Computed values

r2SCAN gives crystalline Ti3ZrC4 on an Al2O3 substrate (remark: a learned potential made the glass; this method failed its lab check) an effective work function of 4.697 eV. r2SCAN predicts that largely disordered Sr3Nb on amorphous HfO2 (remark: a learned potential made the glass; this method failed its lab check) has an effective work function of 3.412 eV. r2SCAN predicts that crystalline NbTi on amorphous HfO2 (remark: a learned potential made the glass; this method failed its lab check) has an effective work function of 3.694 eV. r2SCAN predicts that largely disordered MgSc on a HfO2 substrate, interfacial oxygen 4.5 nm⁻² (remark: a learned potential made the glass; this method failed its lab check) has an effective work function of 3.313 eV.